DFT results

| formula | space group | method | single-crystal elastic constant C46 [GPa] |
|---|---|---|---|
| CaTiV(PO4)3 | Cc | r2SCAN+U | -7.6 |